DFT results

- Mo (Im-3m): spline MEAM (force field) volume of the conventional unit cell (2 atoms) 31.78 Å³